Calculated properties

PBEsol+DMFT predicts that RuSn (Pm-3m) has a max. long-lived d moment (PM state) of 0.074 μ_B, a maximum short-time (τ = 0) d-shell moment of 1.431 μ_B and a quasiparticle mass enhancement of 1.148.
PBEsol+DMFT gives SrNiF4 (Cmcm) a max. long-lived d moment (PM state) of 1.926 μ_B and a maximum short-time (τ = 0) d-shell moment of 1.944 μ_B.
PBEsol+DMFT gives Rh5Mn (P4/mmm) a max. long-lived d moment (PM state) of 2.552 μ_B and a maximum short-time (τ = 0) d-shell moment of 3.054 μ_B.
PBEsol+DMFT gives ZrFeRu4 (F-43m) a max. long-lived d moment (PM state) of 2.886 μ_B and a maximum short-time (τ = 0) d-shell moment of 3.024 μ_B.
PBEsol+DMFT predicts that Rh7Ni (Fm-3m) has a max. long-lived d moment (PM state) of 0.348 μ_B and a maximum short-time (τ = 0) d-shell moment of 1.337 μ_B.
PBEsol+DMFT gives Zr4NiGaN2 (P-6m2) (+1.5% biaxial strain in the (0001) plane, other dimensions held) a max. long-lived d moment (PM state) of 0.069 μ_B, a maximum short-time (τ = 0) d-shell moment of 1.033 μ_B and a quasiparticle mass enhancement of 1.048.
PBEsol+DMFT predicts that Hf2MoCo6Al3 (P4/mmm) (on the lattice of Ti2MoCo6Al3) has a max. long-lived d moment (PM state) of 0.330 μ_B, a maximum short-time (τ = 0) d-shell moment of 1.771 μ_B and a quasiparticle mass enhancement of 1.430.
PBEsol+DMFT predicts that TaMnSe5 (P2_1/m) (+0.75% uniaxial strain along [010]) (remark: not the ground state) has a max. long-lived d moment (PM state) of 3.672 μ_B and a maximum short-time (τ = 0) d-shell moment of 3.827 μ_B.
PBEsol+DMFT gives Pd3NiAu2 (P4/mmm) a max. long-lived d moment (PM state) of 0.828 μ_B and a maximum short-time (τ = 0) d-shell moment of 1.050 μ_B.
PBEsol+DMFT predicts that Mn4Pt2CuAg (C222) (+2% biaxial strain in the (001) plane) has a max. long-lived d moment (PM state) of 3.761 μ_B and a maximum short-time (τ = 0) d-shell moment of 3.880 μ_B.
PBEsol+DMFT predicts that CrAl (Imma) has a max. long-lived d moment (PM state) of 0.353 μ_B and a maximum short-time (τ = 0) d-shell moment of 1.985 μ_B.
PBEsol+DMFT predicts that Fe2Co (I4/mmm) has a max. long-lived d moment (PM state) of 1.970 μ_B and a maximum short-time (τ = 0) d-shell moment of 2.440 μ_B.